DFT results

- Ta4CN3 [Pmm2]: MACE-MPA-0 (machine-learned potential) conventional cell volume (Z = 1) 88.27 Å³
- Cd2HfZrO6 [Fm-3m]: PBE conventional cell volume (40 atoms) 560.3 Å³
- RuCu$_2$Co$_2$ [I4/mmm]: PBEsol conventional cell volume (Z = 2) 114.9 Å³, volume per atom 11.49 Å³
- Ca$_2$PF [Pmmn]: r²SCAN+D4 conventional cell volume 168.4 Å³, number of atoms in the cell 8, volume per atom 21.05 Å³
- YMn2Ge2 [I4/mmm, no. 139]: r2SCAN conventional cell volume (Z = 2) 181.0 Å³
- CaLa$_2$RhO$_6$ [R$\bar{3}$]: SevenNet-0 (machine-learned potential) conventional cell volume (hexagonal axes, 30 atoms) 423.6 Å³, volume per atom 14.12 Å³
- Zr$_4$Nb$_3$VW$_4$ [P2/m]: PET-OMAD-S (machine-learned potential) conventional cell volume (Z = 1) 220.8 Å³, volume per atom 18.40 Å³
- La$_3$AuGa$_2$ [P4/mmm]: r²SCAN+SOC conventional cell volume (6 atoms) 160.9 Å³
- PtCuAl$_6$ [P4/mmm]: r2SCAN conventional cell volume (8 atoms) 119.4 Å³
- MgTi$_2$O$_2$(PO$_4$)$_2$ [P2$_1$/c]: r2SCAN conventional cell volume (Z = 2) 347.4 Å³
- Cs$_4$RbCuO$_2$S [P4/mmm]: PBEsol conventional cell volume (Z = 1) 298.3 Å³
- CuAu-ordered Ga$_2$AsP [P$\bar{4}$m2]: r2SCAN conventional cell volume 85.80 Å³, number of formula units Z 1
- VNi3GeSi3 [Pm]: PET-OMat-S (machine-learned potential) conventional cell volume 103.7 Å³, number of atoms in the cell 8
- Pd$_3$Pb$_4$ [C2/m]: SevenNet-0 (machine-learned potential) conventional cell volume (Z = 2) 335.6 Å³, volume per atom 23.97 Å³
- RhNiAgTi$_3$ [Amm2]: PBEsol conventional cell volume (Z = 2) 176.1 Å³
- Sc$_2$OS$_2$ [P4/nmm]: PBEsol conventional cell volume 167.6 Å³, number of formula units Z 2, volume per atom 16.76 Å³